crystal; symmetry; case; theory; remark; theoretical optical bandgap [eV]; experimental value
NaCl-type KI; -; r2SCAN+rVV10 optimized structure; r²SCAN+rVV10 with independent particles and HSE06's gap, where absorption reaches 1 per μm; -; 5.04; band gap 6.34 eV
orthorhombic CsSmCdSe3; #63; r2SCAN+rVV10 optimized structure; r²SCAN+rVV10 with independent particles and HSE06's gap, where absorption reaches 1 per μm; 4f levels left out; 3.14; band gap 2.45 eV (single crystal, (001) face)